r²SCAN gives strontium hafnate (Pnma, no. 62) a strontium phonon band centre of 131 cm^-1, a hafnium phonon band centre of 168 cm^-1 and an oxygen phonon band centre of 397 cm^-1. HISS gives MgCdPt2In2 (P-4m2) a calculated energy band gap of 0.00 eV. r²SCAN predicts that PdRhF6 (P21/c, no. 14) has a shortest Rh–F bond length of 1.95 Å and a shortest Pd–F bond length of 2.00 Å. r²SCAN gives LaSi5 (Immm, no. 71) an elastic stiffness C11 of 146 GPa, an elastic stiffness C12 of 65.0 GPa, an elastic stiffness C13 of 35.3 GPa, an elastic stiffness C22 of 205 GPa, an elastic stiffness C23 of 57.3 GPa and an elastic stiffness C33 of 113 GPa. r2SCAN and r2SCAN+rVV10 gives ZnBeTe2 (Cm, no. 8) (remark: signs depend on the cell's orientation) a r51 Pockels coefficient of -0.73 pm/V, a r62 Pockels coefficient of 0.65 pm/V, a r21 Pockels coefficient of 0.64 pm/V and a r13 Pockels coefficient of -0.60 pm/V. r2SCAN+rVV10 gives C10H11NO4 (P-1, no. 2) a heat of formation of -0.25 eV per atom. r²SCAN gives Nb6CuGa (Pm-3, no. 200) a color coordinate L* of 83, a CIE a* of 3, a CIE b* of 2 and a C* value in CIELAB color space of 4. HSE06 gives C_{Si}-Li_{i} in silicon a net spin magnetic moment m_s at defect charge +1 of 0 Bohr magnetons. r2SCAN+rVV10 predicts that C22H20Br2N4O6S2 (P-1) has an effective mass of electrons of 11.00 m_0. DD-RSH-CAM predicts that H_{i} in ordered Ga0.5Al1.5O3 (R-3, no. 148) has a (+/−) transition level above the valence band of 6.41 eV and a (+/−) transition level below the conduction band of 2.31 eV. r2SCAN with HSE06 band edges gives Ta vacancy in Sr2NdTaO6 (P21/c) (remark: 4f levels left out) a (3+/2+) triple donor level above the valence band of 1.32 eV, a (3+/2+) triple donor level below the conduction band of 3.95 eV, a (0/−) acceptor level above the valence band of 1.68 eV, a (0/−) acceptor level below the conduction band of 3.60 eV, a (−/3−) transition level above the valence band of 2.04 eV and a (−/3−) transition level below the conduction band of 3.23 eV. r²SCAN gives (B2O3)0.35(Al2O3)0.22(SiO2)0.374(P2O5)0.057 glass (remark: a learned potential made the glass) a zero-frequency dielectric constant of 4.416. r2SCAN+rVV10 gives C14H26CdN2O14S2 (P-1) a hole effective mass along [100] of 1.0 m_0 and an effective mass of holes at 5° to the ac-plane normal of 33 m_0. HSE06 gives CsTaOCl4 (C2, no. 5) a calculated energy band gap of 4.24 eV. HSE06 with spin–orbit coupling gives conduction electrons in Hg2(H4TeO6)(H6TeO6)·2H2O (P-1, no. 2) a maximum PF/τ at 300 K of 11 ×10¹⁰ W/(m K² s), a maximum PF/τ at 600 K of 22 ×10¹⁰ W/(m K² s) and a maximum PF/τ at 900 K of 29 ×10¹⁰ W/(m K² s). r²SCAN gives RhPd14Ga (Amm2, no. 38) a N_4d(E_F) of Rh in states/(eV·Rh atom) of 1.46, a N_4d(E_F) of Pd in states/(eV·Pd atom) of 1.12, a N_4s(E_F) of Ga in states/(eV·Ga atom) of 0.12 and a N_4p(E_F) of Ga in states/(eV·Ga atom) of 0.17.